Computed values

Fe3Te2Se (Cmm2) / r2SCAN+rVV10 shifted to the HSE06 gap / real part of the refractive index for E ∥ a at 589 nm: 5.82 / n (E ∥ b, λ = 589 nm): 4.34 / refractive index along the c axis at 589 nm: 3.38
AlN2Y (Pna2_1), (010)-oriented surface, 3.5 Å thick film / optB88-vdW (remark: doubtful: it includes the strain energy of another functional's geometry) / surface energy σ: 1.5 J m⁻²
InPt6Rh (C2/m) / DFT (r2SCAN) / N(EF): 1.05 per eV per atom
GaAl3AsSb3 (Amm2) / PET-OMAD-S (machine-learned potential) / lowest zone-center optical phonon frequency (negative if imaginary): 48.56 1/cm
MoSTe on ZrS2 / r2SCAN+rVV10 (remark: unreliable, as it has next to no gap) / interlayer binding energy per unit area: 16.48 meV/Å² / vdW gap width: 3.597 Å / interface dipole: -0.576 eV
Ag(110) on TlF(001), coincidence cell 3 / r2SCAN+rVV10 / minimum interfacial distance: 2.47 Å / interface dipole: 0.493 eV
Cu4O10Se3 (P-1) / DFT (r2SCAN) (remark: without LO-TO splitting) / highest phonon wavenumber at q = 0 (without LO–TO splitting): 828 1/cm
S2ScSr (R-3m) / PET-OMAD-S (machine-learned potential) / lowest zone-center optical phonon frequency (negative if imaginary): 148.8 1/cm
La2InGa (Fm-3m), (110) surface, 10.8 Å film / DFT (r2SCAN) / electronic density of states near the Fermi level (within about 0.2 eV): 0.747 states/eV per atom
F4LiSb (P2_13) / DFT (r2SCAN) / ε_inf: 2.55 / real part of the refractive index: 1.60 / birefringence: 0.000 / normal-incidence reflectivity from ε∞: 0.053 / αel: 6.52 Å³ per formula unit / highest polar LO phonon frequency: 646 1/cm
RbCr5S8 (C2/m), at 600 K / DFT (r2SCAN) / lattice thermal conductivity (κl) along [100]: 1.7 W/mK / κL,b: 5.2 W/mK / phonon thermal conductivity parallel to c: 1.4 W/mK
S2Ti (R-3m), (0001)-oriented surface, S-terminated, with Ti beneath / r2SCAN+rVV10 / cleavage energy: 14.1 meV/Å² / isotropic part of the surface stress tensor (positive for tension): 0.0 N/m